[r2SCAN meta-GGA] CdCsClF₂ (No. 123): unit-cell volume (5 atoms) = 109.0 Å³
[r2SCAN meta-GGA] GaMnCuSe₃ (No. 8): conventional cell volume = 274.2 Å³, number of formula units Z = 2
[r2SCAN+D3(BJ)] gallium phosphate (GaPO₄) (No. 216): cell volume V (Z = 4) = 446.2 Å³
[r2SCAN+SOC] Tl₃Sr (No. 221): volume of the conventional unit cell (Z = 1) = 120.3 Å³
[DFT (PBE)] manganese selenide (MnSe) (No. 166): unit-cell volume (hexagonal axes) = 118.0 Å³, number of atoms in the cell = 6, volume per atom = 19.67 Å³
[rSCAN] Al₄Ni₃Co (No. 123): unit cell volume (Z = 1) = 92.54 Å³, volume per atom = 11.57 Å³
[r2SCAN+rVV10] MoTaRhO₇ (No. 14): cell volume V = 447.2 Å³, number of atoms in the cell = 40, volume per atom = 11.18 Å³
[PET-OMat-S (machine-learned potential)] C15 ZrCr₂: unit-cell volume (Z = 8) = 362.4 Å³, volume per atom = 15.10 Å³
[DFT (PBEsol)] Cu₄IrTa (No. 216): cell volume V = 298.0 Å³, number of atoms in the cell = 24, volume per atom = 12.42 Å³
[DFT (PBE)] PbCdPt₃Ca₃ (No. 166): unit cell volume (hexagonal axes, Z = 3) = 567.8 Å³, volume per atom = 23.66 Å³
[DFT (PBEsol)] monoclinic aluminum niobate: unit cell volume = 282.1 Å³, number of formula units Z = 4
[rev-vdW-DF2] silicon carbide (SiC) (No. 160): conventional cell volume (hexagonal axes) = 180.7 Å³, number of formula units Z = 6, volume per atom = 15.06 Å³
[r2SCAN+U] Mn₃Cd₂O₈ (No. 12): unit cell volume = 293.3 Å³, number of atoms in the cell = 26
[MACE-MPA-0 (machine-learned potential)] MnCdAsI (P3m1): unit cell volume = 105.1 Å³, number of atoms in the cell = 4
[PET-OMat-S (machine-learned potential)] Cd₂La (No. 227): unit cell volume = 638.8 Å³, number of formula units Z = 8
[DFT (PBEsol)] Ga₂Al₂P₂NSb (No. 25): volume of the conventional unit cell = 150.5 Å³, number of atoms in the cell = 8, volume per atom = 18.81 Å³